DFT results

Crystal  Space group  Functional  Result
kappa-Mo4Zr9P  -  r2SCAN  reflectivity for light of wavelength 450 nm 56 %; reflectivity for light of wavelength 550 nm 59 %; reflectivity for light of wavelength 633 nm 58 %; reflectivity for light of wavelength 650 nm 58 %
Cs2NiN4O12  P-1, No. 2  HSE06  calculated bandgap energy 5.0 eV